DFT results

r²SCAN+U run on Cr3MoO8 (space group P2) finished: largest local moment = 2.32 μ_B, saturation magnetization = 0.78 T, energy advantage of parallel spin alignment over the best alternative arrangement = 11 meV per magnetic atom
DFT-PBE run on Ca2PbO4 (space group Pbam) finished: E_form = -2.13 eV/atom